DFT results

HSE06 run on h-boron nitride, vacancy–aluminum defect pair (V_B–Al_B) (remark: Al_B–v_B(-2) has rearranged away from the named sites) finished: defect magnetic moment μ in the q = -2 state = 1 μB
HSE06 run on gallium(III) nitride, fluorine–fluorine defect pair (F_N–F_N) finished: defect magnetic moment μ in the q = +4 state = 0 μB, defect magnetic moment μ in the q = +2 state = 0 μB, defect magnetic moment μ in the q = 0 state = 0 μB